Y₂PdTe (space group No. 166) / r²SCAN+rVV10 / field gradient Vzz (Y) -2.92 ×10²¹ V/m² / field gradient's asymmetry (Y) 0.00 / field gradient Vzz (Pd) 0.57 ×10²¹ V/m² / field gradient's asymmetry (Pd) 0.00 / quadrupole coupling size (Pd) 9.06 MHz / highest NQR line (Pd) 2.72 MHz
Ba₂ScO₃Br (space group No. 129) / DFT (r2SCAN) / field gradient Vzz (Sc) 4.22 ×10²¹ V/m² / field gradient's asymmetry (Sc) 0.00 / quadrupole coupling size (Sc) 22.5 MHz / highest NQR line (Sc) 4.81 MHz / field gradient Vzz (Br) 4.13 ×10²¹ V/m² / field gradient's asymmetry (Br) 0.00
MnMo₂S₄ (space group No. 12) / DFT (r2SCAN) / field gradient Vzz (Mn) -2.40 ×10²¹ V/m² / field gradient's asymmetry (Mn) 0.19 / quadrupole coupling size (Mn) 19.1 MHz / highest NQR line (Mn) 5.70 MHz / field gradient Vzz (Mo) 2.60 ×10²¹ V/m² / field gradient's asymmetry (Mo) 0.53
La2Ag4ZnAl3 (space group P-4m2) / DFT (r2SCAN) / field gradient Vzz (La) 5.68 ×10²¹ V/m² / field gradient's asymmetry (La) 0.30 / quadrupole coupling size (La) 28.3 MHz / highest NQR line (La) 6.00 MHz / field gradient Vzz (Zn) 1.30 ×10²¹ V/m² / field gradient's asymmetry (Zn) 0.00
CeRu₄Sb₁₂ (space group No. 204) / DFT (r2SCAN) / field gradient Vzz (Ce) 0.00 ×10²¹ V/m² / field gradient Vzz (Ru) 5.72 ×10²¹ V/m² / field gradient's asymmetry (Ru) 0.00 / quadrupole coupling size (Ru) 63.6 MHz / highest NQR line (Ru) 19.1 MHz / field gradient Vzz (Sb) -19.0 ×10²¹ V/m²
Sr₂Pd₄AuGa₃ (space group No. 115) / DFT (r2SCAN) / field gradient Vzz (Sr) 1.21 ×10²¹ V/m² / field gradient's asymmetry (Sr) 0.51 / quadrupole coupling size (Sr) 8.89 MHz / highest NQR line (Sr) 1.45 MHz
Cs₃Ac₃ThSe₈ (space group No. 166) / r²SCAN+rVV10 / field gradient Vzz (Cs) -9.27 ×10²¹ V/m² / field gradient's asymmetry (Cs) 0.26 / quadrupole coupling size (Cs) 0.769 MHz / highest NQR line (Cs) 0.164 MHz / field gradient Vzz (Ac) 14.7 ×10²¹ V/m² / field gradient's asymmetry (Ac) 0.21
Hf4Rh7Si6 (space group Im-3m) / DFT (r2SCAN) / field gradient Vzz (Hf) 43.3 ×10²¹ V/m² / field gradient's asymmetry (Hf) 0.00 / quadrupole coupling size (Hf) 3526 MHz / highest NQR line (Hf) 756 MHz / field gradient Vzz (Si) 1.27 ×10²¹ V/m² / field gradient's asymmetry (Si) 0.00
MnPd₅Ag₂ (space group No. 139) / DFT (r2SCAN) / field gradient Vzz (Mn) -0.21 ×10²¹ V/m² / field gradient's asymmetry (Mn) 0.00 / quadrupole coupling size (Mn) 1.71 MHz / highest NQR line (Mn) 0.514 MHz / field gradient Vzz (Ag) -1.29 ×10²¹ V/m² / field gradient's asymmetry (Ag) 0.00
KSrLaBr₆ (space group No. 163) / r²SCAN+rVV10 / field gradient Vzz (Br) -6.32 ×10²¹ V/m² / field gradient's asymmetry (Br) 0.42 / quadrupole coupling size (Br) 47.2 MHz / highest NQR line (Br) 24.3 MHz
Ag₂BiF₅ (space group No. 62) / DFT (r2SCAN) / field gradient Vzz (Ag) 4.72 ×10²¹ V/m² / field gradient's asymmetry (Ag) 0.39 / field gradient Vzz (Bi) -17.5 ×10²¹ V/m² / field gradient's asymmetry (Bi) 0.45 / quadrupole coupling size (Bi) 179 MHz / highest NQR line (Bi) 29.3 MHz
La₈Ga₂Ge (space group No. 12) / DFT (r2SCAN) / field gradient Vzz (Ga) -2.78 ×10²¹ V/m² / field gradient's asymmetry (Ga) 0.26 / quadrupole coupling size (Ga) 11.5 MHz / highest NQR line (Ga) 5.81 MHz / field gradient Vzz (Ge) 4.92 ×10²¹ V/m² / field gradient's asymmetry (Ge) 0.15
Na₂Pd₃S₄ (space group No. 70) / DFT (r2SCAN) / field gradient Vzz (Na) 0.33 ×10²¹ V/m² / field gradient's asymmetry (Na) 0.97 / quadrupole coupling size (Na) 0.823 MHz / highest NQR line (Na) 0.472 MHz / field gradient Vzz (S) -2.54 ×10²¹ V/m² / field gradient's asymmetry (S) 0.64
La₈SiAs₅ (space group No. 82) / r²SCAN+rVV10 / field gradient Vzz (Si) 1.24 ×10²¹ V/m² / field gradient's asymmetry (Si) 0.00
Fr₂RbInF₆ (space group No. 225) / DFT (r2SCAN) / field gradient Vzz (Fr) 0.00 ×10²¹ V/m² / field gradient Vzz (Rb) 0.00 ×10²¹ V/m² / field gradient Vzz (In) 0.00 ×10²¹ V/m² / field gradient Vzz (F) 6.34 ×10²¹ V/m² / field gradient's asymmetry (F) 0.00
FrYbI3 (space group Cmcm) / r²SCAN+rVV10 / field gradient Vzz (Fr) 13.1 ×10²¹ V/m² / field gradient's asymmetry (Fr) 0.17 / field gradient Vzz (Yb) 2.26 ×10²¹ V/m² / field gradient's asymmetry (Yb) 0.70